Simulation summary

When AlSbO<sub>4</sub> in Cmmm, No. 65 is calculated with HSE06 hybrid DFT, the calculated energy gap is 3.82 eV.

When In<sub>4</sub>N<sub>3</sub>P in Pm, No. 6 is calculated with TASK, the calculated energy gap is 0.00 eV.

When Na<sub>6</sub>NiO<sub>4</sub> (sodium nickel oxide) in Cc, No. 9 is calculated with HSE06 hybrid DFT, the calculated energy gap is 2.29 eV.

We ran HSE12 on Y<sub>2</sub>CN<sub>2</sub>O<sub>2</sub> in P-3m1, No. 164 and found that its calculated energy gap is 5.59 eV.